Calculated properties

Q: What does GGA-PBE give for titanium(III) nitride(10-10) surface (P63/mmc) (5.0 Å thick film)?
A: The calculated band gap is 0.00 eV.
When bulk TiN (rock-salt (B1), Fm-3m) is measured, the band gap is 0 eV (a metal, no gap).

Task: estimate the MACE-MPA-0+D3(BJ) (machine-learned potential) result for a sheet of SnF4 (I4/mmm) (2 layers).
Answer: cleavage energy 0.19 J/m²

Q: What does GGA-PBEsol give for elemental lead (I41/amd)?
A: The lowest optical phonon at the zone centre (negative if imaginary) is 18.15 cm⁻¹.

Task: estimate the PET-OMAD-S (machine-learned potential) result for intermetallic TaW2Cu (F-43m) (remark: without LO-TO splitting).
Answer: highest zone-center phonon 190 cm⁻¹

Task: estimate the DFT-LDA result for LiMgAgSn (F-43m) (remark: without LO-TO splitting).
Answer: highest zone-center phonon 309 cm⁻¹

Q: What does r²SCAN give for MgTiW3N6 (P1)?
A: The density is 10.38 g/cm³, the energy above competing phases is 23 meV/atom, the cohesive energy is 6.41 eV/atom and the states at Fermi level is 0.01 per eV per atom.

Q: What does r2SCAN+U give for FeCrO4(OH) (P-1)?
A: The magnetic moment is 0.00 μB per atom.

Task: estimate the r²SCAN result for Rb3MoO4F (R3m).
Answer: volume 20.6 Å³ per atom

Q: What does GGA-PBEsol give for MgZn2O3 (P-3m1) (+4.5% biaxial strain in the (0001) plane, other dimensions held)?
A: The static dielectric constant is 36.5.

Task: estimate the vdW-DF2 result for a neutral Hf vacancy defect in rock-salt hafnium(IV) carbide (Fm-3m) (32-atom supercell, C-rich conditions) (remark: doubtful: it includes the strain energy of another functional's geometry).
Answer: formation energy 5.38 eV

Task: estimate the HSE result for Cs2In2(Te4O10)(TeO3)2 (P-1).
Answer: calculated least direct gap 4.49 eV, calculated band gap with spin-orbit coupling 4.40 eV, density 5.12 g/cm³ and energy above competing phases -15 meV/atom

Q: What does r2SCAN+rVV10 give for CsZrBrCl6 (P-1)?
A: The density is 3.20 g/cm³ and the cohesive energy is 3.56 eV/atom.